Simulation summary

AlMnF7 (C2, monoclinic) was studied in r²SCAN+U, where its first-stage gravimetric F2 release capacity equals 8.8 %.